We ran DFT-r2SCAN on Pd8AgBi2 (C2/m, No. 12) and found that its real part ε1 of the complex permittivity for 633 nm light is -7.3 and its ε2 at 633 nm is 21. We ran DFT-r2SCAN on V2FePt (P4/mmm, No. 123) and found that its real part ε1 of the complex permittivity for 633 nm light is -0.16 and its ε2 at 633 nm is 24. We ran DFT-r2SCAN on Pd5AuSi (P4/mmm) and found that its real part ε1 of the complex permittivity for 633 nm light is -6.8 and its ε2 at 633 nm is 17. We ran DFT-r2SCAN on Sc5Ir4Au (P4/mmm) and found that its real part ε1 of the complex permittivity for 633 nm light is -8.6 and its ε2 at 633 nm is 11. We ran DFT-r2SCAN on TiNiSi-type DyPdAl and found that its real part ε1 of the complex permittivity for 633 nm light is -3.3 and its ε2 at 633 nm is 18. We ran DFT-r2SCAN on KTl3(CO3)4 (R32, No. 155) and found that its real part ε1 of the complex permittivity for 633 nm light is 3.7 and its ε2 at 633 nm is 1.6. When ZrTi2Pt9 (P4/mmm) is calculated with DFT-r2SCAN, the real part ε1 of the complex permittivity for 633 nm light is 24 and the ε2 at 633 nm is 41. We ran DFT-r2SCAN on Ni12B5As (Immm, No. 71) and found that its real part ε1 of the complex permittivity for 633 nm light is -6.2 and its ε2 at 633 nm is 19. We ran DFT-r2SCAN on Cu5AlP (P4/mmm, No. 123) and found that its real part ε1 of the complex permittivity for 633 nm light is -5.4 and its ε2 at 633 nm is 14. When MgNi3Si2 (P63/mmc, No. 194) is calculated with DFT-r2SCAN, the real part ε1 of the complex permittivity for 633 nm light is -5.0 and the ε2 at 633 nm is 14. When LaMgIr (Pnma) is calculated with DFT-r2SCAN, the real part ε1 of the complex permittivity for 633 nm light is 2.0 and the ε2 at 633 nm is 20. We ran DFT-r2SCAN on Ti10NiSb5 (I422) and found that its real part ε1 of the complex permittivity for 633 nm light is 0.97 and its ε2 at 633 nm is 14. We ran DFT-r2SCAN on Mg2Ga5 (C2/m, No. 12) and found that its real part ε1 of the complex permittivity for 633 nm light is -45 and its ε2 at 633 nm is 29. When ZrPd6Zn (P4/mmm, No. 123) is calculated with DFT-r2SCAN, the real part ε1 of the complex permittivity for 633 nm light is 17 and the ε2 at 633 nm is 33. We ran DFT-r2SCAN on Ca2Cu2Al (C2/c) and found that its real part ε1 of the complex permittivity for 633 nm light is -12 and its ε2 at 633 nm is 12. We ran DFT-r2SCAN on Ti3VIr2 (P-3m1, No. 164) and found that its real part ε1 of the complex permittivity for 633 nm light is 8.7 and its ε2 at 633 nm is 36. We ran DFT-r2SCAN on Zr2ZnGa3 (R-3m, No. 166) and found that its real part ε1 of the complex permittivity for 633 nm light is 11 and its ε2 at 633 nm is 26. When Ba2Au3In6 (P-62m, No. 189) is calculated with DFT-r2SCAN, the real part ε1 of the complex permittivity for 633 nm light is -4.5 and the ε2 at 633 nm is 17. We ran DFT-r2SCAN on NiAuIn2 (Imm2, No. 44) and found that its real part ε1 of the complex permittivity for 633 nm light is -4.1 and its ε2 at 633 nm is 16. When TaMo2Cr (P4mm, No. 99) is calculated with DFT-r2SCAN, the real part ε1 of the complex permittivity for 633 nm light is 2.6 and the ε2 at 633 nm is 29. We ran DFT-r2SCAN on Zr9Mo4Pd (P63/mmc, No. 194) and found that its real part ε1 of the complex permittivity for 633 nm light is -4.3 and its ε2 at 633 nm is 28. When BaW16O42(P2O7)2 (C2/m, No. 12) is calculated with r2SCAN+U, the real part ε1 of the complex permittivity for 633 nm light is 0.90 and the ε2 at 633 nm is 0.24. We ran r2SCAN+rVV10 on rocksalt TmBi and found that its real part ε1 of the complex permittivity for 633 nm light is 10 and its ε2 at 633 nm is 14. When PuAm2O6 (P-3m1, No. 164) is calculated with r2SCAN+U, the real part ε1 of the complex permittivity for 633 nm light is 1.7 and the ε2 at 633 nm is 1.6. We ran DFT-r2SCAN on ZnSn (P63/mmc, No. 194) and found that its real part ε1 of the complex permittivity for 633 nm light is -25 and its ε2 at 633 nm is 15. When HfTiSnC (P63mc) is calculated with DFT-r2SCAN, the real part ε1 of the complex permittivity for 633 nm light is 5.4 and the ε2 at 633 nm is 18. When Heusler TmPd2In is calculated with DFT-r2SCAN, the real part ε1 of the complex permittivity for 633 nm light is -8.6 and the ε2 at 633 nm is 5.1. When Eu2O2(CN2) (P-3m1, No. 164) is calculated with DFT-r2SCAN, the real part ε1 of the complex permittivity for 633 nm light is 3.6 and the ε2 at 633 nm is 0.99. When SbAs2 (C2/m) is calculated with r2SCAN+rVV10, the real part ε1 of the complex permittivity for 633 nm light is 6.0 and the ε2 at 633 nm is 29. We ran DFT-r2SCAN on SrCa2Mg3 (P4/mmm) and found that its real part ε1 of the complex permittivity for 633 nm light is -5.5 and its ε2 at 633 nm is 10. We ran DFT-r2SCAN on InTaS2 (P63/mmc, No. 194) and found that its real part ε1 of the complex permittivity for 633 nm light is 2.7 and its ε2 at 633 nm is 9.1. When SrPdZnSb2 (P4/nmm, No. 129) is calculated with DFT-r2SCAN, the real part ε1 of the complex permittivity for 633 nm light is 6.2 and the ε2 at 633 nm is 11.